Compound & Space group & Functional & Total spin moment per formula unit [μB] \\
\hline
Ba3SrCa2W2O12 & P1 & r2SCAN meta-GGA & 0.00 \\
TlSbO$_3$ & P$\bar{3}$1c & r2SCAN meta-GGA & 0.00 \\
NiCo$_2$W$_2$TaB$_3$ & Pnma & r2SCAN meta-GGA & 0.00 \\
BiCa$_2$Br & R$\bar{3}$m & r2SCAN+rVV10 & 0.00 \\